First-principles data

trigonal MoAlK6O4F7 (P3m1, #156)
functional: DFT (r2SCAN)
unit cell volume (Z = 1): 329.8 Å³